When MgSn2F6 in P21/c is calculated with a learned potential, quasi-harmonic to first order, at constant pressure, on a structure that the potential relaxed and DFT didn't, the constant-pressure heat capacity at 300 K from a machine-learning potential is 195.3 J/(mol K).

We ran a learned potential, quasi-harmonic to first order, at constant pressure, on a structure that the potential relaxed and DFT didn't on GdCo3B2 in P6/mmm and found that its constant-pressure heat capacity at 300 K from a machine-learning potential is 126.6 J/(mol K).

When Pd$_3$LiH$_4$ in Pm$\bar{3}$m is calculated with PET-OMAD, quasi-harmonic to first order, at constant pressure, on a structure that the potential relaxed and DFT didn't, the constant-pressure heat capacity at 300 K from a machine-learning potential is 138.4 J/(mol K).

We ran a learned potential, quasi-harmonic to first order, at constant pressure, on a structure that the potential relaxed and DFT didn't on NaKTe in Pnma and found that its constant-pressure heat capacity at 300 K from a machine-learning potential is 75.6 J/(mol K).

We ran PET-OMAD, quasi-harmonic to first order, at constant pressure (on a structure that the potential relaxed and DFT didn't) on SnIrZr in F$\bar{4}$3m and found that its constant-pressure heat capacity at 300 K from a machine-learning potential is 73.2 J/(mol K).

When ZnAuLi$_6$ in Pm$\bar{3}$ is calculated with a learned potential, quasi-harmonic to first order, at constant pressure, on a structure that the potential relaxed and DFT didn't, the constant-pressure heat capacity at 300 K from a machine-learning potential is 185.6 J/(mol K).

We ran PET-MAD, quasi-harmonic to first order, at constant pressure, on a structure that the potential relaxed and DFT didn't on Pd$_3$Rh$_3$Pa$_2$ in Im$\bar{3}$m and found that its constant-pressure heat capacity at 300 K from a machine-learning potential is 195.2 J/(mol K).

When FeTcCeB$_6$ in Imm2 is calculated with PET-OMat, quasi-harmonic to first order, at constant pressure, on a structure that the potential relaxed and DFT didn't, the constant-pressure heat capacity at 300 K from a machine-learning potential is 153.0 J/(mol K).

When CrLi$_2$O$_2$F in P$\bar{3}$m1 is calculated with a learned potential, quasi-harmonic to first order, at constant pressure, on a structure that the potential relaxed and DFT didn't, the constant-pressure heat capacity at 300 K from a machine-learning potential is 117.6 J/(mol K).

We ran PET-OMAD, quasi-harmonic to first order, at constant pressure, on a structure that the potential relaxed and DFT didn't on CaHgSn in P-62m and found that its constant-pressure heat capacity at 300 K from a machine-learning potential is 77.1 J/(mol K).

When KMgAsO3 in P213 is calculated with a learned potential, quasi-harmonic to first order, at constant pressure, on a structure that the potential relaxed and DFT didn't, the constant-pressure heat capacity at 300 K from a machine-learning potential is 126.6 J/(mol K).

We ran a learned potential, quasi-harmonic to first order, at constant pressure, on a structure that the potential relaxed and DFT didn't on LaB$_2$C$_4$ in Cmmm and found that its constant-pressure heat capacity at 300 K from a machine-learning potential is 86.8 J/(mol K).